Simulation summary

PET-OMAD-S+D3(BJ) (machine-learned potential) gives hexagonal InRbPH (space group P6₃mc, hexagonal) a min. optical phonon freq. at Γ (imag. as negative) of 51.59 1/cm.

r2SCAN meta-GGA gives tetragonal AlSr₂BaO (space group P4/mmm, tetragonal) (in the unit cell of BaSr₂InO) a theoretical energy band gap of 0.00 eV.

DFT (PBEsol) gives tetragonal ordered GeS₀.₈Te₀.₂ (space group I4̄m2, tetragonal) a min. optical phonon freq. at Γ (imag. as negative) of -64.83 1/cm.

DFT (PBEsol) gives orthorhombic Ga₂PtZr (001) (space group Pnma, orthorhombic) (film 4.9 angstroms in thickness) an E_surf of 1.77 J m-2.

r2SCAN meta-GGA predicts that orthorhombic IrErSi (101) (space group Pnma, orthorhombic) (terminated by Er₂Si over Ir) has an outward relaxation of surface Er atoms relative to the slab center of -0.01 angstrom and an outward relaxation of surface Si atoms relative to the slab center of -0.11 angstrom.

r2SCAN meta-GGA predicts that tetragonal ZnAgCdPt (space group P4mm, tetragonal) (in the unit cell of PtAuAgZn) has a ⟨dNN⟩ of 2.709 angstrom and a Cd-site bond length averaged over the 12 nearest neighbours of 2.881 angstrom.

r²SCAN with HSE06 band edges predicts that a Fe dopant on a Li site (FeLi) in triclinic lithium ditungstate (Li₂W₂O₇) (space group P1̄, triclinic) (Wyckoff position 2i (0.14, 0.5, 0.77), at the chemical potential limit that most favours the defect) (remark: further charges may be stable) has a defect formation energy at the valence band maximum (q = +3) of -5.86 eV, a defect formation energy at the valence band maximum (q = +2) of -5.51 eV, a defect formation energy at the valence band maximum (q = +1) of -2.95 eV and a defect formation energy at the valence band maximum (q = 0) of 1.27 eV.

r2SCAN meta-GGA gives a neutral Mg vacancy (VMg) in monoclinic Zn₂CdMgO₄ (space group P2/m, monoclinic) (32-atom supercell) an average nearest-neighbor outward relaxation at the defect site of 0.208 angstrom and a largest displacement of a host atom of 0.238 angstrom.

r²SCAN+rVV10 predicts that monoclinic C₁₃H₈Cu₂N₂O₅ (space group C2/c, monoclinic) has an average Bader volume of N of 13.0 Å^3, an average Bader volume of H of 6.3 Å^3, an average Bader volume of Cu of 12.5 Å^3, an average Bader volume of C of 9.6 Å^3 and an average Bader volume of O of 17.3 Å^3.

r²SCAN+SOC gives holes in orthorhombic dicalcium silicide (remark: The undoped crystal's own electrons and holes change the coefficient by 10 μV/K or more up to 10¹⁸ per cm³ at 600 K and up to 10¹⁹ at 900 K, and the second set's often at heavier doping and lower temperature too. Those values, of which some even have their sign reversed, hang on the gap, and on giving electrons and holes the same relaxation time. r2SCAN usually makes a gap too narrow. HSE06 gives these bands a gap of 0.71 eV) a Seebeck coefficient S at room temperature and doping concentration 1e+18 cm⁻³ of 470 μV K⁻¹, a Seebeck coefficient S at room temperature and doping concentration 1e+19 cm⁻³ of 276 μV K⁻¹, a Seebeck coefficient S at room temperature and doping concentration 1e+20 cm⁻³ of 108 μV K⁻¹ and a Seebeck coefficient S at room temperature and doping concentration 1e+21 cm⁻³ of 22 μV K⁻¹.

r2SCAN meta-GGA gives tetragonal GaIn₂AgBa (space group I4mm, tetragonal) an absorption cross section per unit volume of a small sphere in water from 400 to 700 nm of 15 μm²/μm³ and an absorption cross section per unit volume of a small sphere in water from 700 to 1350 nm of 5.7 μm²/μm³.

r2SCAN meta-GGA gives MoRh2Zn (space group P4/mmm) an electric field gradient Vzz at Zn of -0.29 ×10²¹ V/m², an EFG asymmetry parameter η at the Zn site of 0.00, a magnitude of e²qQ/h at the Zn site of 0.852 MHz and a highest Zn NQR frequency of 0.255 MHz.